Within r2SCAN, GdY3COCl4 (P3m1) is found to have a density ρ of 4.24 g/cm3, a ΔE vs. competing phases of 51 meV/atom and a cohesive energy of 5.46 eV/atom. Within r2SCAN+rVV10, a-Al0.49Y0.26Si0.25O1.26N0.24 (remark: a learned potential made the glass) is found to have a density ρ of 3.619 g/cm3, a Young's modulus (Y) of 128 GPa, an avg. CN of cations of 4.83, a mean bond distance of 1.966 Å and a ΔE_f of -3.00 eV/atom. a-Si0.51Al0.49O1.46N0.2 was studied in r2SCAN+rVV10 (remark: a learned potential made the glass), where its density ρ equals 2.72 g/cm3. Within r2SCAN, AuGeTe (Pmn21) is found to have a density ρ of 8.22 g/cm3, a ΔE vs. competing phases of 34 meV/atom, a cohesive energy of 3.23 eV/atom and a DOS at the Fermi level of 0.33 per eV per atom. LaRuSbO6 (P312) was studied in r2SCAN, where its density ρ equals 6.09 g/cm3 and its cohesive energy equals 5.39 eV/atom. Within r2SCAN+rVV10, a-Bi2O3–Ta2O5–TeO2 (27 mol% Bi2O3, 8.1 mol% Ta2O5, 64.9 mol% TeO2) (remark: a learned potential made the glass) is found to have a density ρ of 7.103 g/cm3, a Young's modulus (Y) of 50.4 GPa, an avg. CN of cations of 4.94, a mean bond distance of 2.154 Å and a ΔE_f of -1.50 eV/atom. Within r2SCAN+U, Y2NiSiO6 (I-42d) is found to have a density ρ of 5.00 g/cm3 and a ΔE vs. competing phases of 107 meV/atom. Cu2NiWO5 (P-1) was studied in r2SCAN+U, where its density ρ equals 6.07 g/cm3 and its ΔE vs. competing phases equals 169 meV/atom. BaSc8As4Se6 (P2/m) was studied in r2SCAN, where its density ρ equals 4.71 g/cm3, its ΔE vs. competing phases equals 30 meV/atom, its cohesive energy equals 5.05 eV/atom and its DOS at the Fermi level equals 0.27 per eV per atom. Sc2Sn intermetallic (Pnma) was studied in r2SCAN, where its density ρ equals 5.02 g/cm3, its ΔE vs. competing phases equals 43 meV/atom, its cohesive energy equals 4.38 eV/atom and its DOS at the Fermi level equals 0.70 per eV per atom. Within r2SCAN+rVV10, the rubidium hydride RbH (Pm-3m) is found to have a density ρ of 3.24 g/cm3, a ΔE vs. competing phases of 21 meV/atom and a cohesive energy of 1.84 eV/atom. Experiment gives RbH (Fm-3m) a cohesive energy of 1.82 eV per atom. Experiment gives RbH (rock-salt, Fm-3m) a density of 2.595 g/cm³. Within r2SCAN+rVV10, a-Ge14Si20Se50S16 (at.%) (remark: a learned potential made the glass) is found to have a density ρ of 3.25 g/cm3. Within r2SCAN+rVV10, orthorhombic CsCaI3 (Pnma) (spin-paired calculation) is found to have a density ρ of 4.28 g/cm3 and a cohesive energy of 3.33 eV/atom. In experiments on CsCaI3 (Pnma), the density is 4.1 g/cm³ (single crystal). a-ZnO–In2O3–MgO (75 mol% ZnO, 8.7 mol% In2O3, 16.3 mol% MgO) was studied in r2SCAN+rVV10 (remark: a learned potential made the glass), where its density ρ equals 5.490 g/cm3, its Young's modulus (Y) equals 97.015 GPa, its avg. CN of cations equals 4.379, its mean bond distance equals 2.022 Å and its ΔE_f equals -1.755 eV/atom. Within r2SCAN+U, Sr2V(BO3)2 (R-3m) is found to have a density ρ of 4.45 g/cm3. U6Fe16Si7C (Fm-3m) was studied in r2SCAN, where its density ρ equals 9.96 g/cm3. the cerium rhodium germanide CeRhGe3 (I4mm) was studied in r2SCAN, where its density ρ equals 7.85 g/cm3, its ΔE vs. competing phases equals -40 meV/atom, its cohesive energy equals 4.97 eV/atom and its DOS at the Fermi level equals 0.33 per eV per atom. Within optB86b-vdW, Bi8Se3 (R-3m) is found to have a density ρ of 8.93 g/cm3 and a DOS at the Fermi level of 0.09 per eV per atom. Within r2SCAN+rVV10, amorphous Si63Al16B14Zr7 oxide (remark: a learned potential made the glass) is found to have a density ρ of 2.399 g/cm3, a Young's modulus (Y) of 56.198 GPa, an avg. CN of cations of 3.923, a mean bond distance of 1.647 Å and a ΔE_f of -2.970 eV/atom. Ba7Pb(O2)8 (I4mm) was studied in PBE0, where its density ρ equals 5.97 g/cm3 and its ΔE vs. competing phases equals 70 meV/atom. Within r2SCAN, CaSnNbN3 (Cc) (no spin) is found to have a density ρ of 4.21 g/cm3 and a cohesive energy of 5.18 eV/atom. Within a learned potential, amorphous Si70Al18Y12 oxide is found to have a density ρ of 2.618 g/cm3, an atomic density (N) of 69.365 atoms/nm³ and a cation coordination number (average) of 4.305. Within r2SCAN, the copper zinc oxide CuZn2O3 (Cc) is found to have a density ρ of 5.87 g/cm3, a ΔE vs. competing phases of 130 meV/atom, a cohesive energy of 3.78 eV/atom and a DOS at the Fermi level of 0.03 per eV per atom. alpha-SnSe (Pnma) was studied in r2SCAN, where its density ρ equals 5.80 g/cm3, its ΔE vs. competing phases equals -88 meV/atom and its cohesive energy equals 3.35 eV/atom. In experiments on it, the density is 6.18 g/cm³ (theoretical (fully dense) density) and the cohesive energy is 3.21 eV per atom (heats of formation). Within r2SCAN, SrPdZnGa2 intermetallic (I-4m2) is found to have a density ρ of 6.55 g/cm3 and an inverse volume compressibility of 68.7 GPa. Within r2SCAN, TaRhSn intermetallic (F-43m) is found to have a density ρ of 11.47 g/cm3, a ΔE vs. competing phases of -111 meV/atom and a cohesive energy of 6.08 eV/atom. the cesium bismuth tantalum oxide Cs3Bi2Ta3O12 (P21/m) was studied in r2SCAN+rVV10, where its density ρ equals 6.41 g/cm3, its ΔE vs. competing phases equals 63 meV/atom and its cohesive energy equals 5.78 eV/atom. Within r2SCAN+rVV10, SiSb4 (R-3m) is found to have a density ρ of 6.50 g/cm3, a ΔE vs. competing phases of 224 meV/atom, a cohesive energy of 2.98 eV/atom and a DOS at the Fermi level of 0.45 per eV per atom. GaGeO3 (P-31m) was studied in r2SCAN, where its density ρ equals 5.02 g/cm3, its ΔE vs. competing phases equals 59 meV/atom and its cohesive energy equals 4.85 eV/atom. CuAu-I ordered In0.5Ga0.5As was studied in r2SCAN+rVV10, where its density ρ equals 5.50 g/cm3, its ΔE vs. competing phases equals 23 meV/atom and its cohesive energy equals 3.33 eV/atom. ordered Sr0.5Ca0.5Cu2 (Immm) was studied in r2SCAN, where its density ρ equals 5.12 g/cm3, its cohesive energy equals 3.29 eV/atom and its DOS at the Fermi level equals 0.376 per eV per atom. Within r2SCAN, Ca3MgGeN4 (Pnna) is found to have a density ρ of 3.51 g/cm3, a ΔE vs. competing phases of 17 meV/atom and a cohesive energy of 4.39 eV/atom.